{"compound": "LiScSi", "space_group": "P-62m", "method": "DFT (r2SCAN)", "unit cell volume (9 atoms) [Å³]": 153.7}
{"compound": "VCrO2", "space_group": "R-3m", "method": "SevenNet-l3i5 (machine-learned potential)", "remark": "not the ground state; doubtful: it relaxed to a cell whose proportions differ from the given one's by over 8%", "cell volume (hexagonal axes) [Å³]": 142.0, "number of formula units Z": 3}
{"compound": "Cu3Ta7O19", "space_group": "P6_3/m", "method": "r2SCAN+U", "volume of the conventional unit cell (Z = 2) [Å³]": 680.3, "volume per atom [Å³]": 11.73}
{"compound": "Ni2CuAl", "space_group": "P4/mmm", "method": "DFT (LDA)", "volume of the unit cell [Å³]": 43.18, "number of atoms in the cell": 4}
{"compound": "Ba4YSbO8", "space_group": "Cmmm", "method": "DFT (r2SCAN)", "conventional cell volume [Å³]": 477.8, "number of formula units Z": 2}
{"compound": "AgTlS2", "space_group": "P-4m2", "method": "DFT (r2SCAN)", "cell volume [Å³]": 102.8, "number of atoms in the cell": 4}
{"compound": "Mg12Zn2In3Ga", "space_group": "P-6", "method": "hybrid DFT (HSE06)", "unit cell volume (18 atoms) [Å³]": 384.0, "volume per atom [Å³]": 21.34}
{"compound": "Na2TaNbO6", "space_group": "Imm2", "method": "MACE-MPA-0 (machine-learned potential)", "unit cell volume [Å³]": 257.6, "number of formula units Z": 2, "volume per atom [Å³]": 12.88}